{"compound": "Bi2Li2MgZn", "space_group": "P-4m2, No. 115", "method": "PBEsol", "cell volume [Å³]": 145.7, "number of formula units Z": 1}
{"compound": "HgSeTe2Zn2", "space_group": "C222, No. 21", "method": "MACE-MPA-0 (machine-learned potential)", "cell volume [Å³]": 319.6, "number of formula units Z": 2, "volume per atom [Å³]": 26.63}
{"compound": "ordered Sc0.5Al0.5N", "space_group": "P4/mmm, No. 123", "method": "PBEsol", "cell volume [Å³]": 39.68, "number of atoms in the cell": 4}
{"compound": "Co2Se3", "space_group": "Pbcn", "method": "optB88-vdW", "cell volume (20 atoms) [Å³]": 327.6}
{"compound": "η-carbide CMn3W3", "method": "r2SCAN", "cell volume (Z = 16) [Å³]": 1429}
{"compound": "clinopyroxene CaCoO6Si2", "method": "r2SCAN+U", "cell volume [Å³]": 445.2, "number of formula units Z": 4, "volume per atom [Å³]": 11.13}
{"compound": "brannerite-type MnV2O6", "space_group": "C2/m", "method": "r2SCAN", "cell volume [Å³]": 200.7, "number of formula units Z": 2}
{"compound": "Au2Pb5", "space_group": "R-3m, No. 166", "method": "MACE-MPA-0 (machine-learned potential)", "cell volume (hexagonal axes) [Å³]": 633.3, "number of atoms in the cell": 21}
{"compound": "Co2Ge4PdPt", "space_group": "Pm, No. 6", "method": "PET-OMat-S (machine-learned potential)", "cell volume [Å³]": 120.5, "number of formula units Z": 1}
{"compound": "AuS2Sb", "space_group": "R-3m, No. 166", "method": "PBE", "cell volume (hexagonal axes) [Å³]": 253.0, "number of atoms in the cell": 12}
{"compound": "sodium zinc fluoride", "space_group": "Pm-3m, No. 221", "method": "r2SCAN", "cell volume [Å³]": 63.29, "number of atoms in the cell": 5}
{"compound": "AlV3", "space_group": "P4/mmm, No. 123", "method": "HSE06", "cell volume [Å³]": 54.33, "number of atoms in the cell": 4}
{"compound": "Be4Hf10HgSi8Ta2Te4", "space_group": "P2/m, No. 10", "method": "r2SCAN+rVV10", "cell volume [Å³]": 549.8, "number of formula units Z": 1, "volume per atom [Å³]": 18.96}
{"compound": "GaSc3Zn2", "space_group": "P4/mmm, No. 123", "method": "r2SCAN", "cell volume [Å³]": 111.0, "number of atoms in the cell": 6}
{"compound": "C5Si7", "space_group": "Cm, No. 8", "method": "PET-MAD-S 1.6 (machine-learned potential)", "cell volume (24 atoms) [Å³]": 287.7, "volume per atom [Å³]": 11.99}
{"compound": "Ca3GaN3", "space_group": "P63/m, No. 176", "method": "r2SCAN", "cell volume (Z = 2) [Å³]": 224.0}